Cd1 P2 (space group I4_122) was studied in DFT (r2SCAN), where its unit-cell volume equals 269.1 Å³, its number of formula units Z equals 4 and its volume per atom equals 22.43 Å³.
Within DFT (PBEsol), IrCu2Al (space group P2/m) is found to have a unit-cell volume (4 atoms) of 50.75 Å³.